D022 TaAl3 was studied in GGA-PBEsol, where its density of states within about 0.2 eV of the Fermi level equals 0.157 states/eV per atom, its mean Fermi velocity equals 3.499 10⁵ m/s, its Drude plasma energy (mean over directions) equals 1.980 eV, its Drude plasma energy (in the basal plane) equals 1.931 eV, its Drude plasma energy (along c) equals 2.073 eV and its resistivity times mean free path, ρλ (mean over directions) equals 50.06 10⁻¹⁶ Ω m². AlSbO4 (space group P3221) was studied in PW91 (remark: doubtful: it includes the strain energy of another functional's geometry), where its formation energy equals -1.9 eV/atom. monoclinic Ni2FeSe2 (space group C2) was studied in r²SCAN, where its density equals 7.04 g/cm³, its cohesive energy equals 4.02 eV/atom and its states at Fermi level equals 0.457 per eV per atom. Within r²SCAN, hexagonal URhIn (space group P-62m) is found to have a magnetic moment of 0.0 μB/atom.